DFT results

Within DFT-r2SCAN, InSb(P2O7)2 (Pna21) is found to have a shear modulus G of 50.5 GPa, a Young's modulus of 120 GPa, a Poisson's ratio of 0.19, a theoretical density of 3.78 g/cc, an inverse volume compressibility of 63.3 GPa and a universal anisotropy index (5G_V/G_R + K_V/K_R − 6) of 0.20.
TaCoRu2 (P4/mmm) was studied in DFT-r2SCAN, where its shortest Co–Ru bond length equals 2.68 Å and its shortest Ta–Ru bond length equals 2.68 Å.
Holes in TmBi2O4Br (P4/mmm) was studied in r²SCAN + spin-orbit coupling, where its S at carrier concentration 1e+18 cm⁻³ and T = 600 K equals 688 μV/K, its S at carrier concentration 1e+19 cm⁻³ and T = 600 K equals 490 μV/K, its S at carrier concentration 1e+20 cm⁻³ and T = 600 K equals 297 μV/K and its S at carrier concentration 1e+21 cm⁻³ and T = 600 K equals 133 μV/K.
A free-standing 2D crystal of CoC4N2H8O4 (C2/m) (N = 2 layers) was studied in rVV10 (remark: doubtful: two programs disagree under rVV10), where its cleavage energy E_cl equals 0.5 J m⁻².